Simulation summary

compound	space group	system	method	remark	result	observed
Ag₄Au₄Sn	No. 139	-	r²SCAN	metallic, and in good metals electrons carry most of the heat	B/G 5.37; vl 3.23 km/s; sound velocity vT (shear mode) 1.25 km/s; Debye-averaged speed of sound 1.42 km/s; Debye temperature 161 K; κph,min 0.46 W/(m K)	-
YScCo₂Ge₂	No. 164	-	r²SCAN	-	reflectivity at 450 nm 37 %; reflectivity at 550 nm 43 %; reflectivity at 633 nm 48 %; reflectivity at 650 nm 49 %	-
orthorhombic tridymite (SiO₂)	No. 20	+0.8% (010) biaxial strain	TM	-	calculated band gap 5.58 eV	unstrained SiO2 (phase not stated): band gap 8.8 eV
TlZn(SO₄)Cl	No. 14	-	r²SCAN	-	elastic shear modulus 11.4 GPa; tensile modulus 28.8 GPa; Poisson's ratio ν 0.26; crystal density 4.75 g/cc; K 19.3 GPa; A^U 0.69	-
Cu4CdZnSn2S8	P-42m	at 300 K	r²SCAN	-	phonon thermal conductivity along the a axis 7.3 W/(m K); b-axis lattice thermal conductivity 7.3 W/(m K); phonon thermal conductivity parallel to c 5.9 W/(m K)	-
CsTbCdSe3	Cmcm	-	r²SCAN+rVV10 and r²SCAN	-	strongest infrared line wavenumber 113 cm^-1; band strength A of the most intense IR absorption 340 km/mol; total infrared intensity 954 km/mol; highest polar LO phonon frequency 220 cm^-1	-
PNH₂F₂	No. 14	-	r²SCAN+rVV10 shifted to the HSE06 gap	-	b-axis refractive index at 589 nm 1.57; refractive index at 589 nm at 14° to the c axis 1.57; n(589 nm) at 11° from the a axis 1.67	-
PuGa2	P6/mmm	(10-10) surface, ending in Ga over Pu	r²SCAN	-	directionally averaged tensile surface stress 1.7 N/m	-